DFT results

Crystal  Space group  Method  Result
Ag2MgSe4Sn  P-42m  HSE06  cell volume V 220.8 Å³; number of atoms in the cell 8
AlGe2InSr  P3m1  PET-OMAD-S (machine-learned potential)  volume of the unit cell (5 atoms) 122.1 Å³; volume per atom 24.42 Å³
AlH3  R-3c  revPBE+D3  unit cell volume (hexagonal axes) 184.6 Å³; number of formula units Z 6; volume per atom 7.690 Å³
Rb4SeTe  P4/mmm  r²SCAN  conventional cell volume 286.0 Å³; number of formula units Z 1
ordered Hg0.5Zn0.5Te  Cm  HSE06  unit cell volume 512.0 Å³; number of atoms in the cell 16
Bi2InLaO6  R3  PBEsol  unit cell volume (hexagonal axes, Z = 3) 469.5 Å³
Nd2O6TiV  C2/c  r²SCAN  unit cell volume 476.8 Å³; number of formula units Z 4
BiInTe  Pnma  rev-vdW-DF2  volume of the conventional unit cell 416.8 Å³; number of formula units Z 4; volume per atom 34.73 Å³
Sc3InS  Pm-3m  LAK  unit cell volume (Z = 1) 114.7 Å³; volume per atom 22.94 Å³
Ga5InN6  Cm  PET-MAD-S 1.6 (machine-learned potential)  cell volume V (24 atoms) 288.7 Å³; volume per atom 12.03 Å³
F4MgV  I41md  r2SCAN+U  unit cell volume 280.6 Å³; number of atoms in the cell 24
Pb2SnSeTe2  C2  HSE06  unit cell volume (12 atoms) 386.7 Å³; volume per atom 32.22 Å³
CoNbPtRh  Pmmm  r²SCAN  unit cell volume 56.84 Å³; number of atoms in the cell 4
VB2F8  C2/m  r2SCAN+D3(BJ)  unit cell volume (22 atoms) 252.5 Å³
Cs2CaInSb2  Ibam  r2SCAN+rVV10  conventional cell volume (Z = 4) 966.0 Å³; volume per atom 40.25 Å³
Se6SiZr2  P21/c  r2SCAN+rVV10  unit cell volume (36 atoms) 931.3 Å³; volume per atom 25.87 Å³
LaPaS6Sr2  R3  r2SCAN+rVV10  cell volume (hexagonal axes, 30 atoms) 855.3 Å³
Hf3MgN4  I4/mmm  r²SCAN  volume of the conventional unit cell (16 atoms) 178.8 Å³; volume per atom 11.18 Å³
BaPt2Zn3  P6/mmm  r²SCAN  unit cell volume (6 atoms) 117.3 Å³; volume per atom 19.55 Å³
karrooite (MgO5Ti2)  -  HSE06  conventional cell volume (Z = 4) 360.3 Å³
BrCl6TcTl2  P1  r2SCAN+rVV10  unit-cell volume 300.8 Å³; number of atoms in the cell 10; volume per atom 30.08 Å³
Nb2CSb MAX phase  P63/mmc  r²SCAN  volume of the conventional unit cell 127.7 Å³; number of atoms in the cell 8
Hf2InC MAX phase  P63/mmc  PBE  cell volume (Z = 2) 142.7 Å³; volume per atom 17.84 Å³
Li2O4Rb2Sn  C2/m  optB88-vdW  conventional cell volume 254.9 Å³; number of formula units Z 2; volume per atom 14.16 Å³